Calculated properties

According to PBEsol, monoclinic SiC₃O₈ in C2 has a ΔHf of -1.4 eV per atom.

At the r²SCAN level, tetragonal cerium platinum gallium silicide CePt₂GaSi in P4/nmm shows a ΔHf of -1.1 eV per atom.

According to HSE06, cubic Pd-Cu compound Pd₃Cu in Pm3̄m has a lowest zone-center optical phonon frequency (negative if imaginary) of 147.8 cm^-1.

At the r²SCAN level, the (101) surface of K2VO2F3 in Pnma (ending in 2 O over K, from the bulk band edges) shows a surface ionization potential (IP) of 6.5 eV.

At the r2SCAN+rVV10 shifted to the HSE06 gap level, monoclinic BaGeTe₂ in C2/c shows a static index of refraction (electronic only) of 2.90, a clamped-ion dielectric permittivity ε(∞) of 8.39, an optical constant n at 589 nm of 3.59, a Δn(λ → ∞) of 0.470, a birefringence Δn at 589 nm of 0.875 and an energy at which direct absorption first reaches 1 per micrometre of 2.22 eV.

According to r2SCAN+rVV10, BiSb3Te6 in Cm has a calculated monolayer band gap of 0.98 eV, a calculated lowest single-layer direct bandgap of 1.07 eV and a calculated single-layer band gap including spin-orbit interaction of 0.45 eV.

According to r2SCAN with spin–orbit coupling, n-type carriers in monoclinic Ti₃O₃N₂ in Cm has a (S²σ/τ)_max at T = 300 K of 9.0 ×10¹⁰ W/(m K² s), a (S²σ/τ)_max at T = 600 K of 20 ×10¹⁰ W/(m K² s) and a (S²σ/τ)_max at T = 900 K of 27 ×10¹⁰ W/(m K² s).

At the r²SCAN level, rhombohedral Ca-Mg-Au-Al compound CaMg₂Au₂Al₂ in R3̄m shows a mean Ca Bader volume of 14.6 Å^3, a mean Mg Bader volume of 6.7 Å^3, a mean Au Bader volume of 43.6 Å^3 and a mean Al Bader volume of 14.7 Å^3.

At the r²SCAN level, Y2Cu2O2TeSe in P4mm shows a powder d_eff of 1.67 pm/V, a maximum SHG coefficient d for parallel pump and harmonic polarizations of 3.78 pm/V and a Miller δ of 0.006 pm/V.

According to r²SCAN, Rb2PtNpO6 in I4/mmm has a spectral reflectance R(λ) at 450 nm of 18 %, a spectral reflectance R(λ) at 550 nm of 22 %, a spectral reflectance R(λ) at 633 nm of 29 % and a spectral reflectance R(λ) at 650 nm of 28 %.

At the SevenNet-l3i5 (machine-learned potential) level, GaAl4N5 in I4/m shows an isotropic shear modulus μ (Hill approximation) of 156.0 GPa, a VRH Young's modulus of 388.9 GPa, a C11 of 416.9 GPa, a C12 of 143.7 GPa, a C13 of 203.6 GPa and a C33 of 367.9 GPa.

At the r²SCAN level, cubic nickel aluminum germanide Ni₄Al₃Ge in Im3̄m shows a total magnetic moment per atom of 0.0 μB/atom.

At the r2SCAN+rVV10 level, MnAlCl6 in C2 (remark: the magnetic order is undecided) shows a total magnetic moment per atom of 0.5 μB/atom.

At the r2SCAN+U level, monoclinic barium iron oxide Ba₃Fe₂O₈ in C2/m shows a bulk modulus B of 75 GPa.

According to r2SCAN+rVV10 with HSE06 band edges, Mg(Al) in tetragonal ordered In₀.₅Al₀.₅Sb in P4̄m2 (in the growth that favours it most) has a formation energy at the VBM for charge state 0 of 0.68 eV and a formation energy at the VBM for charge state -1 of 0.71 eV.

According to r2SCAN+rVV10, triclinic C₁₅H₁₈N₂O₄S in P1̄ has a hull distance of 157 meV/atom, a cohesive energy of 4.83 eV per atom and a density of 1.48 g/cc.

According to r2SCAN+rVV10, amorphous La59Ti41 oxide (remark: a learned potential made the glass) has a constant-volume specific heat (harmonic approximation, 500 K) of 0.476 J g⁻¹ K⁻¹ and a constant-volume specific heat (harmonic approximation, 600 K) of 0.489 J g⁻¹ K⁻¹.

At the r²SCAN level, monoclinic Na₂In₂B₂P₄O₁₆(OH)₂ in P2₁/c shows an EFG tensor eigenvalue Vzz for B of 0.34 ×10²¹ V/m², an EFG asymmetry parameter η at the B site of 0.41, an absolute value of the nuclear quadrupole coupling constant of boron of 0.337 MHz and a frequency of the uppermost B NQR line of 0.173 MHz.

At the r2SCAN+U level, Ca3VO4 in I4/mmm shows a calculated electronic band gap of 2.8 eV.

According to LDA, monoclinic ordered Hf₀.₅Zr₀.₅STe in P2/m has a calculated electronic band gap of 0.0 eV.

According to r2SCAN with spin–orbit coupling, tetragonal Ti-Mn-Au compound TiMnAu₄ in P4/mmm has an orbital moment per Ti atom (M ∥ a) of -0.006 μB.

According to PBEsol, tetragonal Cs₅CuO₂Te in P4/mmm (at 0.5 GPa) (remark: without LO-TO splitting) has a highest Γ-point phonon frequency of 617 cm^-1.

At the r²SCAN level, tetragonal yttrium silver chromium oxide YAgCr₂O₈ in I4̄ shows an average on-site force constant of Ag of 55 N/m, an average on-site force constant of Y of 144 N/m, an average on-site force constant of Cr of 907 N/m and an average on-site force constant of O of 247 N/m.

According to r²SCAN, cubic La-Mg-Au-Ga compound LaMgAuGa in F4̄3m has an orbital-resolved DOS at EF for La 5d (eV⁻¹ per La atom) of 0.47, an orbital-resolved DOS at EF for La 4f (eV⁻¹ per La atom) of 0.10, an orbital-resolved DOS at EF for Au 5d (eV⁻¹ per Au atom) of 0.077, an orbital-resolved DOS at EF for Ga 4s (eV⁻¹ per Ga atom) of 0.035 and an orbital-resolved DOS at EF for Ga 4p (eV⁻¹ per Ga atom) of 0.55.

According to r2SCAN+rVV10 with HSE06 band edges, F4̄3m AlSb(111)A with a Pmmn Cu₃Al(100) overlayer, fit 2 (remark: this method failed a lab check: a barrier's change between two metals on one substrate) has an electron injection barrier of 0.886 eV and a hole injection barrier of 0.668 eV.

At the HSE06 level, Alᵢ in InGaZnO₄ glass (mean over sites) (remark: this method failed its lab check; a learned potential made the glass; only 2 of 6 sites gave a value) shows a (3+/1+) defect level above the top of the valence band of 2.56 eV and a (3+/1+) defect level below the bottom of the conduction band of 0.08 eV.

At the r²SCAN level, cubic La-Au compound LaAu₃ in Fm3̄m shows a Re(ε) at 633 nm of -17 and an imaginary relative permittivity (2nk) at 633 nm of 16.

At the PBEsol level, rhombohedral silver indium selenide AgIn₆Se₇ in R3̄ shows a total magnetic moment per atom of 0.0 μB/atom.

At the r²SCAN level, orthorhombic strontium palladium oxide SrPdO₃ in Cmcm (at 600 K) shows a median group velocity of heat-carrying phonons along the direction of highest thermal conductivity of 2.6 km/s and a median heat-carrier lifetime in the most thermally conductive direction of 4.6 ps.

At the r2SCAN+rVV10 with HSE06 band edges level, Co(Ge) in triclinic ordered GeSe₀.₈₇₅S₀.₁₂₅ in P1̄ (site 2i at 0.33 0.73 0.63) shows a no. of unpaired e⁻ (charge 0) of 3 and a no. of unpaired e⁻ (charge -1) of 2.

According to r²SCAN, the Al 2p photoelectron line of α-Cr₅Al₈ (reference: aluminium, in space group 225) has a binding energy relative to the Fermi level of 72.42 eV, a XPS binding energy shift of -0.28 eV, an initial-state contribution to the core-level shift of -0.43 eV and a final-state part of the XPS binding energy shift of 0.15 eV.

According to r2SCAN+U, wolframite-type NiMoO4 in P2/c (at 300 K) has a cubic anharmonic force as a percentage of the harmonic force at classical thermal displacements of 14, a Γ_4ph as a percentage of Γ_total for heat-carrying phonons of 5 and a percentage of lattice thermal conductivity from wave-like tunnelling of 4.